Task: estimate the SevenNet-0 (machine-learned potential) result for Cu3Co4Ni5 (space group Pmm2, No. 25).
Answer: unit cell volume (Z = 1) 134.2 Å³

Task: estimate the r²SCAN result for Ca2Ir4ZnSi3 (space group P-4m2, No. 115).
Answer: unit cell volume (Z = 1) 168.7 Å³